DFT results

Compound, Space group, Method, Unit cell volume [Å³], Number of formula units Z
Ga5N2PSb2, Cm, optB88-vdW, 399.1, 2